First-principles data

FeO (R-3m) by r²SCAN+U → volume of the conventional unit cell (hexagonal axes) 143.4 Å³, number of atoms in the cell 12
Co2TcO6 (P-31m) by r2SCAN → volume of the conventional unit cell 81.27 Å³, number of formula units Z 1
MgCdSe2 (P3m1) by PET-OMat-S+D3(BJ) (machine-learned potential) → unit cell volume 109.0 Å³, number of formula units Z 1
CoOs3Al5 (Cmcm) by r2SCAN → unit cell volume 475.6 Å³, number of atoms in the cell 36
AlAsO4 (P3121) by r2SCAN → conventional cell volume 247.5 Å³, number of formula units Z 3
YC2 (P6/mmm) by PBE → cell volume (Z = 1) 32.31 Å³
L12 PdPt3 by PBEsol → cell volume V 59.43 Å³, number of formula units Z 1
In2Fe2SbTe3 (Imm2) by PBEsol → unit cell volume (16 atoms) 386.1 Å³
Mn2Si (F-43m) by r2SCAN → unit cell volume 181.7 Å³, number of atoms in the cell 12
V2CN (R-3m) by r2SCAN → unit cell volume (hexagonal axes) 105.5 Å³, number of formula units Z 3
LiCe2OsO6 (P21/c) by SevenNet-0 (machine-learned potential) → unit cell volume (20 atoms) 242.1 Å³
Sr2BiI (R-3m) by r2SCAN → unit cell volume (hexagonal axes) 496.4 Å³, number of formula units Z 3